When Rb3TlO2 (Pmmn) is calculated with r2SCAN+rVV10, the heat of formation is -1.14 eV per atom.